DFT results

* Mg6Ir2Au in P-3m1: PBEsol min. optical phonon freq. at Γ (imag. as negative) 47.20 cm-1, phonon-limited in-plane resistivity ρ_ab at room temperature 17.16 μΩ cm, ρ_ph(300 K) along c 24.94 μΩ cm, dimensionless electron–phonon coupling λ_el-ph 0.486, electron mean free path at room temperature 10.55 nm